Computed values

crystal  symmetry  functional  result
monoclinic BaNb$_3$Te$_3$  P2$_1$/m, monoclinic  r2SCAN+rVV10  net spin moment 0.00 μ_B/atom
monoclinic AgNpBr$_6$  C2/m, monoclinic  hybrid DFT (HSE06)  computed electronic band gap 0.85 eV
apatite-type Ba$_5$Os$_3$O$_{15}$Cl  -  DFT (r2SCAN)  2p-projected electron count per O site in the occupied bands 4.9; O 2p-band center vs. VBM (occupied states) -3.91 eV
ZnBeTe2  I-42d  HSE06+D3  computed lowest direct bandgap 2.72 eV; computed E$_g$ (with SOC) 2.36 eV; crystallographic density D$_x$ 5.66 g/cc; signed distance to the hull of all other phases (positive above) 8 meV per atom